| compound | symmetry | method | energy separation ΔE to the next valence band [eV] |
|---|---|---|---|
| orthorhombic As1 Rh1 Se1 | Pca21, No. 29 | r2SCAN | 0.12 |